Simulation summary

When Co2Zr2TaN5 (Pc, no. 7) is calculated with r2SCAN, the unit-cell volume is 224.8 Å³ and the number of formula units Z is 2.
We ran r2SCAN on Y4Au3Li (P4/mmm, no. 123) and found that its unit-cell volume (8 atoms) is 190.1 Å³.
We ran r2SCAN+D3(BJ)-ATM+SOC on Ta3Mo (P4/mmm) and found that its unit-cell volume (Z = 1) is 68.74 Å³.
We ran r2SCAN on RaNbO3 (R-3m, no. 166) and found that its unit-cell volume (hexagonal axes) is 898.8 Å³ and its number of formula units Z is 12.
When MgHgI2 (R-3m, no. 166) is calculated with SevenNet-l3i5 (machine-learned potential) (remark: doubtful: it relaxed to a cell whose proportions differ from the given one's by over 8%), the unit-cell volume (hexagonal axes) is 579.8 Å³, the number of formula units Z is 3 and the volume per atom is 48.32 Å³.
We ran HSE06 on Cu2ZnSiTe2Se2 (P1, no. 1) and found that its unit-cell volume is 384.7 Å³ and its number of atoms in the cell is 16.
When CsKV2Cl6 (P6_3/mmc, no. 194) is calculated with r2SCAN+rVV10, the unit-cell volume is 498.2 Å³ and the number of formula units Z is 2.
We ran HSE06+D3 on trinickel silicide (Ni3Si) (Pm-3m, no. 221) and found that its unit-cell volume (Z = 1) is 39.80 Å³.
We ran PBEsol on K2O6IBr (R3m, no. 160) and found that its unit-cell volume (hexagonal axes) is 508.4 Å³ and its number of formula units Z is 3.
We ran r2SCAN on TmPdGa2 (Cmcm, no. 63) and found that its unit-cell volume (16 atoms) is 285.0 Å³.
When Mn3CoSe4 (P-43m, no. 215) is calculated with PBEsol (remark: not the ground state; doubtful), the unit-cell volume (8 atoms) is 182.0 Å³.
We ran r2SCAN on Y2Pd2Pt4Si (I4/mmm, no. 139) and found that its unit-cell volume is 318.8 Å³, its number of atoms in the cell is 18 and its volume per atom is 17.71 Å³.
When V2MnCoAs2 (R3m, no. 160) is calculated with MACE-MPA-0 (machine-learned potential), the unit-cell volume (hexagonal axes, Z = 3) is 259.4 Å³.
When ScNb2N2 (P-3m1, no. 164) is calculated with r2SCAN+D4, the unit-cell volume is 62.30 Å³ and the number of formula units Z is 1.
When K5Cu7O6 (Immm) is calculated with HSE06, the unit-cell volume (72 atoms) is 1404 Å³.
We ran SevenNet-0 (machine-learned potential) on Zr3TiO8 (Pmm2, no. 25) and found that its unit-cell volume is 137.2 Å³ and its number of formula units Z is 1.